DFT results

NH4Ge3O4(BO4) (space group P-1) was studied in r2SCAN meta-GGA, where its elastic constant (C11) equals 144 GPa, its elastic constant (C12) equals 25.8 GPa, its elastic constant (C13) equals 42.1 GPa, its elastic constant (C22) equals 89.7 GPa, its elastic constant (C23) equals 35.0 GPa and its elastic constant (C33) equals 97.2 GPa.